DFT results

MACE-MPA-0 (machine-learned potential) run on Al3N2Sb (space group P3m1) (remark: doubtful: it relaxed to a cell whose proportions differ from the given one's by over 8%) finished: unit cell volume (Z = 1) = 89.53 Å³
DFT-r2SCAN run on yttrium silver sulfide (Y6Ag2S) (space group P2_1/c) finished: unit cell volume (18 atoms) = 497.0 Å³
r2SCAN+rVV10 run on potassium cadmium telluride (K2Cd3Te4) (space group Ibam) finished: unit cell volume = 1253 Å³, number of atoms in the cell = 36
r2SCAN+U run on calcium copper molybdenum oxide (Ca2CuMoO6) (space group P-1) finished: cell volume V (Z = 2) = 232.0 Å³
HSE06+D3 run on BiISe (space group Pnma) finished: volume of the unit cell = 366.0 Å³, number of formula units Z = 4
DFT-r2SCAN run on intermetallic Ta5Cu (space group Cmmm) finished: cell volume = 204.2 Å³, number of atoms in the cell = 12
r2SCAN+rVV10 run on magnesium gold fluoride (MgAu2F12) (space group P-4m2) finished: conventional cell volume = 225.3 Å³, number of formula units Z = 1
DFT-PBE run on CGeSn2 (space group R3m) finished: unit cell volume (hexagonal axes) = 272.8 Å³, number of formula units Z = 3
r2SCAN+D3(BJ) run on BN (space group F-43m) finished: cell volume V (8 atoms) = 46.67 Å³
DFT-r2SCAN run on chromium niobium oxide (Cr2NbO3) (space group P4/mmm) finished: unit-cell volume = 65.70 Å³, number of atoms in the cell = 6
HSEsol run on intermetallic TaNi2 (space group Cmmm) finished: volume of the conventional unit cell = 149.9 Å³, number of atoms in the cell = 12, volume per atom = 12.49 Å³
PET-OMAD-S (machine-learned potential) run on zirconium nickel silicide (Zr2Ni12Si7) (space group P-3) finished: volume of the unit cell = 254.6 Å³, number of atoms in the cell = 21, volume per atom = 12.12 Å³